* CoCO3 (R-3c): r²SCAN+U highest mode slope 4.0 cm-1/GPa, highest mode Gruneisen parameter 0.36, least Gruneisen parameter of modes from 50 cm-1 -0.04, bulk modulus 128 GPa [measured: bulk modulus = 125 GPa]
* 2Ha-TaSe2: r²SCAN+rVV10 highest mode slope 3.1 cm-1/GPa, highest mode Gruneisen parameter 0.42, least Gruneisen parameter of modes from 50 cm-1 0.19, bulk modulus 36 GPa [measured: TaSe2 (phase not stated): bulk modulus = 44 GPa]
* HoPdZn intermetallic (P-62m): r²SCAN highest mode slope 4.0 cm-1/GPa, highest mode Gruneisen parameter 2.29, least Gruneisen parameter of modes from 50 cm-1 1.0, bulk modulus 100 GPa
* niobium telluride (Nb5Te4) (I4/m): r²SCAN highest mode slope 5.6 cm-1/GPa, highest mode Gruneisen parameter 1.87, least Gruneisen parameter of modes from 50 cm-1 0.3, bulk modulus 81 GPa
* cadmium beryllium telluride (Cd3BeTe4) (I-42m): r²SCAN+rVV10 highest mode slope 16.0 cm-1/GPa, highest mode Gruneisen parameter 1.78, least Gruneisen parameter of modes from 50 cm-1 -0.4, bulk modulus 47 GPa
* yttrium copper oxide (YCu2O4) (C2/c): r²SCAN highest mode slope 4.2 cm-1/GPa, highest mode Gruneisen parameter 1.09, least Gruneisen parameter of modes from 50 cm-1 0.1, bulk modulus 171 GPa
* SrAu2Al2 intermetallic (P4/nmm): r²SCAN highest mode slope 9.6 cm-1/GPa, highest mode Gruneisen parameter 2.80, least Gruneisen parameter of modes from 50 cm-1 1.3, bulk modulus 82 GPa
* barium lutetium oxide (Ba3Lu2O7) (I4/mmm): r²SCAN highest mode slope 10.3 cm-1/GPa, highest mode Gruneisen parameter 1.98, least Gruneisen parameter of modes from 50 cm-1 0.6, bulk modulus 102 GPa
* gadolinium iridium oxide (Gd6IrO12) (R-3): r²SCAN highest mode slope 4.6 cm-1/GPa, highest mode Gruneisen parameter 0.98, least Gruneisen parameter of modes from 50 cm-1 0.81, bulk modulus 149 GPa
* strontium zinc arsenide (Sr2Zn2As3) (C2/m): r²SCAN highest mode slope 5.5 cm-1/GPa, highest mode Gruneisen parameter 1.25, least Gruneisen parameter of modes from 50 cm-1 0.6, bulk modulus 54 GPa